Calculated properties

## Ba4 Ca1 Sr8 [R-3m, No. 166]
r2SCAN results
unit cell volume (hexagonal axes, 39 atoms): 2229 Å³
volume per atom: 57.15 Å³

## Co2 Ge3 Mo1 Ti3 [Amm2, No. 38]
r2SCAN results
unit cell volume (18 atoms): 255.8 Å³

## La2 N1 O1 Pd4 Si4 [P4/mmm, No. 123]
MACE-MPA-0 (machine-learned potential) results
unit cell volume (12 atoms): 195.4 Å³

## cubic BaCl2 [Fm-3m]
PET-OMAD-S (machine-learned potential) results
unit cell volume (Z = 4): 380.5 Å³

## CsZn4P3 [R-3m]
r2SCAN results
unit cell volume (hexagonal axes): 512.8 Å³
number of formula units Z: 3

## KInSn [F-43m]
PBEsol results
unit cell volume: 391.9 Å³
number of formula units Z: 4

## MnP-type NiSi [Pnma]
GFN1-xTB (tight binding) results
remark: doubtful: it relaxed to a cell whose proportions differ from the given one's by over 8%
unit cell volume: 111.5 Å³
number of formula units Z: 4

## B6 Nb2 Sc1 [P6/mmm, No. 191]
LDA results
unit cell volume: 81.15 Å³
number of atoms in the cell: 9
volume per atom: 9.017 Å³

## NiCu2Al [R-3m]
MACE-MPA-0 (machine-learned potential) results
unit cell volume (hexagonal axes, Z = 3): 149.6 Å³

## C1 Nb2 S1 Se1 [P3m1, No. 156]
rVV10 results
unit cell volume: 85.67 Å³
number of atoms in the cell: 5
volume per atom: 17.13 Å³

## alpha-Ge3N4
PET-OMat-S+D3(BJ) (machine-learned potential) results
unit cell volume: 351.3 Å³
number of formula units Z: 4

## Cd1 Pb2 Sn1 Te4 [R3m, No. 160]
r2SCAN results
unit cell volume (hexagonal axes, Z = 3): 779.1 Å³

## BaNbS3 [P63/mmc]
r2SCAN results
unit cell volume: 236.7 Å³
number of atoms in the cell: 10

## Li1 Rh1 Si1 Ti1 [F-43m, No. 216]
AM05 results
unit cell volume (16 atoms): 207.2 Å³

## cubic Mg2Sn
optB88-vdW results
unit cell volume (12 atoms): 315.3 Å³
volume per atom: 26.28 Å³

## As3 Ba1 [C2/m, No. 12]
AM05 results
unit cell volume: 441.7 Å³
number of atoms in the cell: 16

## C3 Ga3 Mn4 V2 [C2/c, No. 15]
r2SCAN results
unit cell volume: 558.7 Å³
number of formula units Z: 4

## C3 Hf2 Zr1 [P-3m1, No. 164]
MACE-MPA-0 (machine-learned potential) results
unit cell volume: 76.77 Å³
number of formula units Z: 1

## Fe1 Hf1 P1 [Pnma, No. 62]
r2SCAN results
unit cell volume (Z = 4): 161.0 Å³

## ordered Cd0.25Hg0.75S [P-43m, No. 215]
Stillinger-Weber (force field) results
unit cell volume: 200.5 Å³
number of atoms in the cell: 8

## Ba2 O6 Ti1 Zr1 [P4/mmm, No. 123]
PET-OMat-S+D3(BJ) (machine-learned potential) results
unit cell volume: 139.3 Å³
number of formula units Z: 1

## Au1 Ga1 Te2 [R3m, No. 160]
PET-OMat-S (machine-learned potential) results
unit cell volume (hexagonal axes, 12 atoms): 382.8 Å³
volume per atom: 31.90 Å³

## Cd1 Ni1 [Fd-3m, No. 227]
r2SCAN results
unit cell volume (96 atoms): 1462 Å³

## Zn2SSe [Pmc21]
SevenNet-0 (machine-learned potential) results
unit cell volume: 175.3 Å³
number of atoms in the cell: 8